First-principles data

r2SCAN meta-GGA run on Sr2Ca3Si7 [P-62m, hexagonal] finished: ε″ (interband, 0.5 eV) = 18, ε″ (interband, 0.75 eV) = 24, ε″ (interband, 1 eV) = 14, ε″ (interband, 1.25 eV) = 10, ε″ (interband, 1.5 eV) = 9.6, ε″ (interband, 2 eV) = 9.0
r²SCAN+rVV10 with HSE06 band edges run on BaSe(100) on top of CsPbF3(100) finished: ΔEv (BaSe relative to CsPbF3) = 0.687 eV, ΔEc (BaSe relative to CsPbF3) = 0.593 eV
r2SCAN meta-GGA run on TiNbCrMn [F-43m, cubic] finished: compression modulus = 156 GPa
PET-MAD-S 1.6 (machine-learned potential) run on BaMgHg2Al2 [P-3m1] finished: softest optical mode frequency at q = 0 (negative if unstable) = 38.52 1/cm
r2SCAN meta-GGA run on CaSc4Pt5 [P4/mmm, tetragonal] finished: Sc–Pt nearest-neighbor distance = 2.74 Å, Ca–Pt nearest-neighbor distance = 3.13 Å
r²SCAN+rVV10 run on C6H6N2O3 [P-1, triclinic] finished: compression modulus = 18 GPa
strained cells' stresses (r²SCAN) run on Zn2TeS [I-42d, tetragonal], temperature: 300, bands: hse06, carriers: electrons, doping: 19 finished: AMSET input longitudinal modulus = 102 GPa
GGA-PBEsol run on SrLaPSe [R3m], -0.8% biaxial strain in the (0001) plane finished: softest optical mode frequency at q = 0 (negative if unstable) = 98.34 1/cm
r2SCAN meta-GGA run on CuAuZn2 [I-4m2, tetragonal] finished: avg. Bader charge (Cu) = 0.04 e, avg. Bader charge (Au) = -0.83 e, avg. Bader charge (Zn) = 0.39 e
DD-RSH-CAM run on NaSrRhF6 [P312], +0.8% biaxial strain in the (0001) plane (remark: doubtful: the step to a band edge, which was taken from another method's bands, may not hold here) finished: calculated bandgap = 9.4 eV
r²SCAN+rVV10 run on glassy Ta2O5-TiO2-Bi2O3 (molar ratio 37:51.9:11.1) (remark: a learned potential made the glass) finished: mean Z*_Bi = 4.60 e, mean Z*_O = -2.62 e, mean Z*_Ta = 6.38 e, mean Z*_Ti = 5.11 e
r²SCAN with HSE06 band edges run on CaZrSi2O7 [C2, monoclinic], Si vacancy finished: zero-phonon line for electron capture in charge state -3 = 3.49 eV, dFC (electron capture, initial charge state -3) = 1.45 eV, ⟨ħω⟩ (e⁻ capture, initial q = -3) = 67 meV, lower bound on the HR factor for electron capture at charge -3 = 21.7, classical electron capture barrier for charge state -3 = 0.72 eV, emission peak energy for radiative electron capture in charge state -3 = 2.04 eV
evGW0@r²SCAN run on CaCu2SiS4 [I-42m, tetragonal] (remark: doubtful: the k-mesh, or the interpolation on it, may be too coarse) finished: calculated minimum direct energy gap = 2.913 eV
r²SCAN+rVV10 run on Cs2Rb3TlBr6 [C2/m] finished: electron occupation of the 5p subshell per cesium atom = 6.0, normalized first moment of the occupied Cs 5p projected density of states about the VBM = -6.72 eV, electron occupation of the 4p subshell per rubidium atom = 6.0, normalized first moment of the occupied Rb 4p projected density of states about the VBM = -9.22 eV, electron occupation of the 6s subshell per thallium atom = 2.0, normalized first moment of the occupied Tl 6s projected density of states about the VBM = -3.24 eV
AM05 run on Ti4WCo5 [P4/mmm, tetragonal] (remark: doubtful) finished: net spin moment = 0.0 μB/atom
r²SCAN+U run on Ti4O5 [I4/m, tetragonal] (remark: without LO-TO splitting) finished: maximum zone-center phonon frequency (no LO-TO splitting) = 581 1/cm